## Sr3Rh2Zn3 (Pnma)
DFT (r2SCAN) results
E_above_hull: 22 meV atom⁻¹
atomisation energy per atom: 2.96 eV/atom
DOS at the Fermi level: 0.51 per eV per atom
unenhanced Sommerfeld coefficient γ: 9.68 mJ/(mol K²)
ρ_calc: 5.78 g/cm³

## Mg1 Pd1 Sn2 Sr1 (I-4m2, no. 119)
DFT (r2SCAN) results
E_above_hull: 58 meV atom⁻¹
atomisation energy per atom: 3.43 eV/atom
DOS at the Fermi level: 0.39 per eV per atom
unenhanced Sommerfeld coefficient γ: 4.60 mJ/(mol K²)
ρ_calc: 6.05 g/cm³
E_form (SOC): -0.601 eV/atom

## Ag4 As2 Ca1 (R-3m, no. 166)
DFT (r2SCAN) results
E_above_hull: 36 meV atom⁻¹
atomisation energy per atom: 3.11 eV/atom
DOS at the Fermi level: 0.09 per eV per atom
unenhanced Sommerfeld coefficient γ: 1.47 mJ/(mol K²)
ρ_calc: 7.42 g/cm³

## LaNi3Ga4 (P4/mmm)
DFT (r2SCAN) results
E_above_hull: 106 meV atom⁻¹
atomisation energy per atom: 4.11 eV/atom
DOS at the Fermi level: 0.58 per eV per atom
unenhanced Sommerfeld coefficient γ: 10.88 mJ/(mol K²)
ρ_calc: 7.55 g/cm³

## Ba2La4As3N2 (I4/mmm)
r2SCAN+rVV10 results
E_above_hull: 64 meV atom⁻¹
atomisation energy per atom: 5.15 eV/atom
DOS at the Fermi level: 0.27 per eV per atom
unenhanced Sommerfeld coefficient γ: 7.0 mJ/(mol K²)
ρ_calc: 5.84 g/cm³

## BaPdAl2 (Cmcm)
DFT (r2SCAN) results
E_above_hull: 0.0 meV atom⁻¹
atomisation energy per atom: 3.97 eV/atom
DOS at the Fermi level: 0.50 per eV per atom
unenhanced Sommerfeld coefficient γ: 4.76 mJ/(mol K²)
ρ_calc: 5.01 g/cm³

## C1 Cu1 Ir1 Sr2 (P4/mmm, no. 123)
DFT (r2SCAN) results
E_above_hull: 95 meV atom⁻¹
atomisation energy per atom: 4.57 eV/atom
DOS at the Fermi level: 0.35 per eV per atom
unenhanced Sommerfeld coefficient γ: 4.10 mJ/(mol K²)
ρ_calc: 6.44 g/cm³
E_form (SOC): -0.127 eV/atom

## La6Sb5S (C2/m)
r2SCAN+rVV10 results
E_above_hull: 15 meV atom⁻¹
atomisation energy per atom: 5.20 eV/atom
DOS at the Fermi level: 0.23 per eV per atom
unenhanced Sommerfeld coefficient γ: 6.5 mJ/(mol K²)
ρ_calc: 6.14 g/cm³
E_form (SOC): -1.667 eV/atom

## Ag4 Mg3 (R-3, no. 148)
DFT (r2SCAN) results
E_above_hull: 12 meV atom⁻¹
atomisation energy per atom: 2.55 eV/atom
DOS at the Fermi level: 0.26 per eV per atom
unenhanced Sommerfeld coefficient γ: 4.34 mJ/(mol K²)
ρ_calc: 6.70 g/cm³

## Au1 La4 S2 Se1 (P2/m, no. 10)
r2SCAN+rVV10 results
E_above_hull: 52 meV atom⁻¹
atomisation energy per atom: 5.66 eV/atom
DOS at the Fermi level: 0.79 per eV per atom
unenhanced Sommerfeld coefficient γ: 14.96 mJ/(mol K²)
ρ_calc: 6.85 g/cm³
E_form (SOC): -1.978 eV/atom

## La2PtSn4 (Amm2)
DFT (r2SCAN) results
E_above_hull: 18 meV atom⁻¹
atomisation energy per atom: 4.64 eV/atom
DOS at the Fermi level: 0.39 per eV per atom
unenhanced Sommerfeld coefficient γ: 6.44 mJ/(mol K²)
ρ_calc: 8.19 g/cm³
E_form (SOC): -0.833 eV/atom

## Fe1 Rh5 Sc2 (Pbam, no. 55)
DFT (r2SCAN) results
E_above_hull: 22 meV atom⁻¹
atomisation energy per atom: 5.62 eV/atom
DOS at the Fermi level: 0.72 per eV per atom
unenhanced Sommerfeld coefficient γ: 13.60 mJ/(mol K²)
ρ_calc: 9.27 g/cm³

## CaLa4Ir2 (Ima2)
DFT (r2SCAN) results
E_above_hull: 104 meV atom⁻¹
atomisation energy per atom: 5.06 eV/atom
DOS at the Fermi level: 0.89 per eV per atom
unenhanced Sommerfeld coefficient γ: 14.77 mJ/(mol K²)
ρ_calc: 7.04 g/cm³
E_form (SOC): -0.463 eV/atom

## Rb2Cr3As3 (Amm2)
DFT (r2SCAN) results
E_above_hull: 10 meV atom⁻¹
atomisation energy per atom: 3.01 eV/atom
DOS at the Fermi level: 0.22 per eV per atom
unenhanced Sommerfeld coefficient γ: 4.08 mJ/(mol K²)
ρ_calc: 4.47 g/cm³

## Al1 Ni1 Ti2 (P4/mmm, no. 123)
DFT (r2SCAN) results
E_above_hull: 86 meV atom⁻¹
atomisation energy per atom: 4.78 eV/atom
DOS at the Fermi level: 0.61 per eV per atom
unenhanced Sommerfeld coefficient γ: 5.76 mJ/(mol K²)
ρ_calc: 5.11 g/cm³

## Ni5 Rh1 Ti2 (Pbam, no. 55)
DFT (r2SCAN) results
E_above_hull: 5 meV atom⁻¹
atomisation energy per atom: 5.26 eV/atom
DOS at the Fermi level: 0.52 per eV per atom
unenhanced Sommerfeld coefficient γ: 9.92 mJ/(mol K²)
ρ_calc: 8.62 g/cm³

## Ga12 Sc3 Zr1 (P4/mmm, no. 123)
DFT (r2SCAN) results
E_above_hull: 6 meV atom⁻¹
atomisation energy per atom: 3.75 eV/atom
DOS at the Fermi level: 0.37 per eV per atom
unenhanced Sommerfeld coefficient γ: 14.1 mJ/(mol K²)
ρ_calc: 6.51 g/cm³

## Ti3Nb3Sn2 (Pmm2)
DFT (r2SCAN) results
E_above_hull: 56 meV atom⁻¹
atomisation energy per atom: 5.25 eV/atom
DOS at the Fermi level: 1.10 per eV per atom
unenhanced Sommerfeld coefficient γ: 20.80 mJ/(mol K²)
ρ_calc: 7.44 g/cm³
E_form (SOC): -0.270 eV/atom

## Ge2 Ir1 Ni9 (P4/mmm, no. 123)
DFT (r2SCAN) results
E_above_hull: 43 meV atom⁻¹
atomisation energy per atom: 4.85 eV/atom
DOS at the Fermi level: 0.86 per eV per atom
unenhanced Sommerfeld coefficient γ: 24.4 mJ/(mol K²)
ρ_calc: 10.64 g/cm³
E_form (SOC): -0.126 eV/atom

## A15 V3Ge
DFT (r2SCAN) results
E_above_hull: 0.0 meV atom⁻¹
atomisation energy per atom: 4.86 eV/atom
DOS at the Fermi level: 1.31 per eV per atom
unenhanced Sommerfeld coefficient γ: 12.36 mJ/(mol K²)
ρ_calc: 7.05 g/cm³
experiment: Sommerfeld coefficient = 30 mJ/(mol K²)

## Ti1 W1 (P4/nmm, no. 129)
DFT (r2SCAN) results
E_above_hull: 60 meV atom⁻¹
atomisation energy per atom: 6.32 eV/atom
DOS at the Fermi level: 0.84 per eV per atom
unenhanced Sommerfeld coefficient γ: 3.96 mJ/(mol K²)
ρ_calc: 11.72 g/cm³
E_form (SOC): 0.020 eV/atom

## Ir6 Rh5 V1 (Immm, no. 71)
DFT (r2SCAN) results
E_above_hull: 32 meV atom⁻¹
atomisation energy per atom: 6.39 eV/atom
DOS at the Fermi level: 0.96 per eV per atom
unenhanced Sommerfeld coefficient γ: 27.2 mJ/(mol K²)
ρ_calc: 17.15 g/cm³
E_form (SOC): -0.178 eV/atom

## As3 Bi2 Te1 Y6 (C2/m, no. 12)
r2SCAN+rVV10 results
E_above_hull: 20 meV atom⁻¹
atomisation energy per atom: 5.15 eV/atom
DOS at the Fermi level: 0.20 per eV per atom
unenhanced Sommerfeld coefficient γ: 5.5 mJ/(mol K²)
ρ_calc: 6.62 g/cm³
E_form (SOC): -1.569 eV/atom

## Ca2CoIrN2 (Pmmm)
DFT (r2SCAN) results
E_above_hull: 1 meV atom⁻¹
atomisation energy per atom: 5.00 eV/atom
DOS at the Fermi level: 0.21 per eV per atom
unenhanced Sommerfeld coefficient γ: 2.88 mJ/(mol K²)
ρ_calc: 6.32 g/cm³
E_form (SOC): -0.727 eV/atom